First-principles data

compound, space group, system, functional, calculated band gap [eV]
monoclinic C2H5N3O3, Cc, at 2 GPa, r²SCAN+D3(BJ), 3.43